Simulation summary

Calculations on L12 MnPd3 (space group Pm-3m) with HSE06 hybrid DFT yield a unit cell volume of 60.42 Å³ and a number of formula units Z of 1.
Calculations on Yb4Mg3H14 (space group P-62m) with r2SCAN meta-GGA yield a unit cell volume of 217.3 Å³ and a number of atoms in the cell of 21.
With PET-OMAD-S (machine-learned potential), we obtain for In3P2Sb (space group P3m1, no. 156) a unit cell volume (6 atoms) of 169.3 Å³.
With PET-OMat-S (machine-learned potential), we obtain for Sc4ZnMgSe8 (space group F-43m, no. 216) a unit cell volume (56 atoms) of 1391 Å³.